DFT results

compound	space group	system	functional	remark	result
tetragonal ordered ZnTe$_{0.2}$Se$_{0.8}$	I$\bar{4}$m2, no. 119	electron carriers	HSE06 + SOC	-	thermoelectric power (TEP) at 600 K with doping of 1e+18 per cubic centimetre -327 μV K⁻¹; thermoelectric power (TEP) at 600 K with doping of 1e+19 per cubic centimetre -148 μV K⁻¹; thermoelectric power (TEP) at 600 K with doping of 1e+20 per cubic centimetre -46 μV K⁻¹
monoclinic NaZn(CO$_{3}$)(OH)	Pc, no. 7	electron carriers	HSE06 + SOC	-	thermoelectric power (TEP) at 600 K with doping of 1e+18 per cubic centimetre -501 μV K⁻¹; thermoelectric power (TEP) at 600 K with doping of 1e+19 per cubic centimetre -305 μV K⁻¹; thermoelectric power (TEP) at 600 K with doping of 1e+20 per cubic centimetre -129 μV K⁻¹
AgGaOS	P21/c	holes	HSE06 + SOC	-	thermoelectric power (TEP) at 600 K with doping of 1e+18 per cubic centimetre 773 μV K⁻¹; thermoelectric power (TEP) at 600 K with doping of 1e+19 per cubic centimetre 574 μV K⁻¹; thermoelectric power (TEP) at 600 K with doping of 1e+20 per cubic centimetre 376 μV K⁻¹; thermoelectric power (TEP) at 600 K with doping of 1e+21 per cubic centimetre 179 μV K⁻¹
tetragonal Ca$_{3}$Al$_{2}$O$_{6}$	I4/mmm, no. 139	valence-band holes	r2SCAN + SOC	-	thermoelectric power (TEP) at 600 K with doping of 1e+18 per cubic centimetre 619 μV K⁻¹; thermoelectric power (TEP) at 600 K with doping of 1e+19 per cubic centimetre 421 μV K⁻¹; thermoelectric power (TEP) at 600 K with doping of 1e+20 per cubic centimetre 225 μV K⁻¹; thermoelectric power (TEP) at 600 K with doping of 1e+21 per cubic centimetre 81 μV K⁻¹
rhombohedral CuGePS	R3m, no. 160	electron carriers	r2SCAN + SOC	The undoped crystal's own electrons and holes change the coefficient by 10 μV/K or more up to 10¹⁹ per cm³ at 300 K, up to 10²⁰ at 600 K and up to 10²⁰ at 900 K, and the second set's often at heavier doping and lower temperature too. Those values hang on the gap, and on giving electrons and holes the same relaxation time. r2SCAN usually makes a gap too narrow. HSE06 gives these bands a gap of 0.63 eV	thermoelectric power (TEP) at 600 K with doping of 1e+18 per cubic centimetre -80 μV K⁻¹; thermoelectric power (TEP) at 600 K with doping of 1e+19 per cubic centimetre -96 μV K⁻¹; thermoelectric power (TEP) at 600 K with doping of 1e+20 per cubic centimetre -149 μV K⁻¹; thermoelectric power (TEP) at 600 K with doping of 1e+21 per cubic centimetre -72 μV K⁻¹
Si2ON2	Cmc21	electrons	HSE06 + SOC	-	thermoelectric power (TEP) at 600 K with doping of 1e+18 per cubic centimetre -484 μV K⁻¹; thermoelectric power (TEP) at 600 K with doping of 1e+19 per cubic centimetre -289 μV K⁻¹; thermoelectric power (TEP) at 600 K with doping of 1e+20 per cubic centimetre -117 μV K⁻¹
triclinic C$_{10}$H$_{16}$Li$_{4}$N$_{2}$O$_{10}$	P$\bar{1}$, no. 2	electron carriers	r2SCAN + SOC	The electrons are so heavy that they may hop rather than move in bands, which the calculation assumes	thermoelectric power (TEP) at 600 K with doping of 1e+18 per cubic centimetre -771 μV K⁻¹; thermoelectric power (TEP) at 600 K with doping of 1e+19 per cubic centimetre -572 μV K⁻¹; thermoelectric power (TEP) at 600 K with doping of 1e+20 per cubic centimetre -373 μV K⁻¹; thermoelectric power (TEP) at 600 K with doping of 1e+21 per cubic centimetre -165 μV K⁻¹
beta-MgSO$_{4}$	-	valence-band holes	r2SCAN + SOC	-	thermoelectric power (TEP) at 600 K with doping of 1e+18 per cubic centimetre 768 μV K⁻¹; thermoelectric power (TEP) at 600 K with doping of 1e+19 per cubic centimetre 570 μV K⁻¹; thermoelectric power (TEP) at 600 K with doping of 1e+20 per cubic centimetre 372 μV K⁻¹; thermoelectric power (TEP) at 600 K with doping of 1e+21 per cubic centimetre 176 μV K⁻¹
K2PtTe2	Immm	electrons	HSE06 + SOC	-	thermoelectric power (TEP) at 600 K with doping of 1e+18 per cubic centimetre -641 μV K⁻¹; thermoelectric power (TEP) at 600 K with doping of 1e+19 per cubic centimetre -443 μV K⁻¹; thermoelectric power (TEP) at 600 K with doping of 1e+20 per cubic centimetre -246 μV K⁻¹; thermoelectric power (TEP) at 600 K with doping of 1e+21 per cubic centimetre -67 μV K⁻¹
orthorhombic NH$_{4}$LiBeF$_{4}$	Pna2$_{1}$, no. 33	electron carriers	r2SCAN + SOC	-	thermoelectric power (TEP) at 600 K with doping of 1e+18 per cubic centimetre -527 μV K⁻¹; thermoelectric power (TEP) at 600 K with doping of 1e+19 per cubic centimetre -330 μV K⁻¹; thermoelectric power (TEP) at 600 K with doping of 1e+20 per cubic centimetre -150 μV K⁻¹
hydrohalite (NaCl·2H$_{2}$O)	-	valence-band holes	r2SCAN + SOC	The holes are so heavy that they may hop rather than move in bands, which the calculation assumes	thermoelectric power (TEP) at 600 K with doping of 1e+18 per cubic centimetre 846 μV K⁻¹; thermoelectric power (TEP) at 600 K with doping of 1e+19 per cubic centimetre 648 μV K⁻¹; thermoelectric power (TEP) at 600 K with doping of 1e+20 per cubic centimetre 450 μV K⁻¹; thermoelectric power (TEP) at 600 K with doping of 1e+21 per cubic centimetre 252 μV K⁻¹
rhombohedral Li$_{8}$CeO$_{6}$	R$\bar{3}$, no. 148	electron carriers	HSE06 + SOC	The electrons are so heavy that they may hop rather than move in bands, which the calculation assumes	thermoelectric power (TEP) at 600 K with doping of 1e+18 per cubic centimetre -873 μV K⁻¹; thermoelectric power (TEP) at 600 K with doping of 1e+19 per cubic centimetre -675 μV K⁻¹; thermoelectric power (TEP) at 600 K with doping of 1e+20 per cubic centimetre -476 μV K⁻¹; thermoelectric power (TEP) at 600 K with doping of 1e+21 per cubic centimetre -278 μV K⁻¹